Computed values

According to HSE06+D3, YVS₄ (P-1) (at a pressure of 3 GPa) has a lowest ω_opt(Γ) (< 0 if imaginary) of 85.76 cm⁻¹. At the LDA level, the (101) surface plane of Sr₄IrAu (P4/mmm) (4.2 Å thick layer) (remark: doubtful: it includes the strain energy of another functional's geometry) shows an E_surf of 0.73 J/m². At the r2SCAN level, Y₂Ni₂Rh₅Zn (P4/mbm) shows a plasma energy ħω_p of 2.75 eV, an rms band velocity at the Fermi level of 2.42 ×10⁵ m/s, a ρ0 × λ of 17.3 ×10⁻¹⁶ Ω m², a minimum plasma frequency of 2.38 eV, a maximum Drude plasma frequency of 3.36 eV and a product of bulk resistivity and mean free path (ρ0λ) along the optimal axis of 12.0 ×10⁻¹⁶ Ω m². At the PET-MAD-S 1.6 (machine-learned potential) level, CsCuPo (P4/nmm) shows a volume of 34.1 Å³ per atom. According to r2SCAN+rVV10 shifted to the HSE06 gap, K3InAs2 (Ibam) has an index of refraction along a at a wavelength of 589 nm of 3.03, a refractive index at 589 nm for light polarized along b of 3.19 and a RI at 589 nm (along c) of 3.16. According to PBEsol, CsCuF₅ (C2/m) (lattice fixed to that of CsAgF₅) (remark: doubtful) has a density of electronic states g(E) within roughly 0.2 eV on either side of the Fermi level of 0.636 states/eV per atom. According to r2SCAN+D3(BJ)-ATM, the (100) surface plane of Sr₂Pd (I4/mcm) (3.7 Å thick layer) has an E_surf of 0.65 J/m². According to r2SCAN+rVV10, the (121) surface plane of Ga(NO₂)(NO₃)₄ (I-4) (remark: perhaps lowered by a distortion) has an E_surf of 0.25 J/m². At the PBEsol level, RuCo2PtRh2Al6 (Pmm2) shows a density of electronic states g(E) within roughly 0.4 eV on either side of the Fermi level of 0.346 states/eV per atom. According to r2SCAN, the Ag 3d core level of TlAgTeO₃ (Iba2) (reference: silver, in space group 225) has an EB referred to the valence-band maximum (VBM) of 366.53 eV, a binding energy shift ΔEB of -1.77 eV, an initial-state shift of -3.18 eV and a BE shift due to core-hole screening of 1.41 eV. According to HSE06 + SOC, conduction-band electrons in CdAlSbS (R3m) has a Seebeck coefficient at 900 K and a carrier concentration of 1e+18 cm⁻³ of -416 μV K⁻¹, a Seebeck coefficient at 900 K and a carrier concentration of 1e+19 cm⁻³ of -234 μV K⁻¹ and a Seebeck coefficient at 900 K and a carrier concentration of 1e+20 cm⁻³ of -87 μV K⁻¹. At the MACE-MPA-0 (machine-learned potential) level, Co₄Fe₂PtNi₃ (P4mm) (remark: doubtful: it relaxed to a cell whose proportions differ from the given one's by over 8%; without LO-TO splitting) shows a highest Γ-point phonon frequency of 234 cm⁻¹. At the HSE06 level, LiMo₄Co₅Ge₅ (I-4) shows a computed minimum direct energy gap of 1.43 eV. According to r2SCAN+rVV10, ZnInSb2 (I-42d) has a Zn 3d PDOS at EF (states/eV/Zn atom) of 0.036, an In 5s PDOS at EF (states/eV/In atom) of 0.014, an In 5p PDOS at EF (states/eV/In atom) of 0.22, a Sb 5s PDOS at EF (states/eV/Sb atom) of 0.017 and a Sb 5p PDOS at EF (states/eV/Sb atom) of 0.88. According to r2SCAN+U, SrWF₆ (R-3) has a density of 4.56 g/cm3. At the r2SCAN+U level, V2OF5 (C2) shows a valence band effective density of states Nv at 300 K of 8.7e+20 cm⁻³, an energy offset ΔE to the next same-spin valence band of 0.00 eV and a magnitude of the VBM offset between spin channels of 2.79 eV.